DFT results

Within r2SCAN, LaPtAlSi₂ [I4mm] is found to have a real part of the dielectric function at 633 nm of 0.04 and a dielectric loss factor ε″ at 633 nm wavelength of 23.

Rb₄AmF₁₀ [C2/m] was studied in r²SCAN shifted to the HSE06 gap, where its calculated optical absorption onset relative to Eg equals 0.79 eV, its E_onset (direct absorption, α = 10/μm) equals 3.48 eV, its absorption coefficient at 589 nm from direct transitions equals 0.00 per μm and its ideal solar cell efficiency for a 0.5 μm thick absorber with direct absorption only equals 2.3 %.

Within HSE06, As on Si's site next to P on Ge's site in zinc-blende SiGe [F-43m] (an ordered alloy) (remark: As_Si–P_Ge(+2) can rearrange into a lower defect; As_Si–P_Ge can rearrange into a lower defect) is found to have a M_tot (q = +2) of 0 μ_B.

Within r²SCAN+D3(BJ), C2H8FN4O4P [Cc] (-1.6% uniaxial strain along [001]) (remark: doubtful) is found to have a me* of 3.36 m₀.

Within r²SCAN+rVV10, Rb₂NbI₂Cl₄ [Fmmm] is found to have an electron DOS effective mass of 2.3 m₀, a NC (300 K) of 9e+19 per cm³, an energy of the next same-spin conduction band above the lowest conduction band of 0.27 eV, a hole mass of 14 m₀, a hole DOS mass mdh of 11 m₀ and an effective density of states for holes at T = 300 K of 9.1e+20 per cm³.

Within r²SCAN+rVV10, R-3 La4Ti3O12(0001) on P63/mmc MoS2(0001) is found to have a work of separation per unit area of 0.50 J/m^2, a shortest interfacial contact distance of 3.18 Å and a dipole potential step across the interface of -0.35 eV.

Within r2SCAN, La6CoPt2 [P21/c] is found to have a principal component of the electric field gradient at the cobalt site of 4.72 ×10²¹ V/m², an asymmetry parameter of the electric field gradient at Co of 0.32, a magnitude of CQ(Co) of 48.0 MHz and a highest pure quadrupole resonance frequency of cobalt of 10.2 MHz.

ZrFeCo [Imma] was studied in r2SCAN, where its bulk modulus B equals 146 GPa.

Within r²SCAN+rVV10, TiICl₃ [P2₁/m] is found to have a valence-band separation Ev1 − Ev2 of 0.55 eV.

Within r2SCAN, Co3Si [Fm-3m] is found to have a highest magnetic moment on any atom of 1.81 μ_B, a magnetisation μ0M of 1.18 T, a magnitude of the spin polarization at the Fermi level of 53 % and an energy of the lowest non-ferromagnetic order relative to the ferromagnetic state of 133 meV per magnetic atom.

Within r2SCAN, τ-boride Ni₂₁B₆Sb₂ is found to have a G-modulus of 79.0 GPa, an elastic modulus of 213 GPa, a Poisson ratio of 0.35, a crystallographic density Dx of 8.86 g/cm^3, a bulk modulus under hydrostatic loading of 233 GPa and an A^U of 0.06.

Within r²SCAN+rVV10 with HSE06 band edges, InSe monolayer/Cr(110) (remark: the sheet didn't stay whole; this method failed a lab check: a barrier's change between two contacts, against spectra) is found to have an n-type Schottky barrier of 0.807 eV and a p-type Schottky barrier of 1.605 eV.

Within r²SCAN+rVV10, C14H8Br2N2O2Re [P-1] is found to have a hull distance of 247 meV/atom, a crystal binding energy relative to isolated atoms of 5.45 eV per atom, a crystallographic density Dx of 2.73 g/cm^3 and an energy of formation including the spin-orbit interaction of -0.173 eV per atom.

Within r²SCAN+rVV10 with HSE06 band edges, a RbH(100)/SnO₂(100) heterostructure is found to have a valence band lineup (RbH measured from SnO₂) of 3.02 eV and a conduction band lineup (RbH measured from SnO₂) of 4.07 eV.

AgScSe₂(101̄2) covered by NdZn(110) was studied in r²SCAN+rVV10, where its shortest interfacial contact distance equals 2.60 Å and its dipole potential step across the interface equals -0.80 eV.

Pd13S2 [P-1] was studied in r2SCAN, where its mean Bader charge on palladium atoms equals 0.02 e and its mean Bader charge on sulfur atoms equals -0.16 e.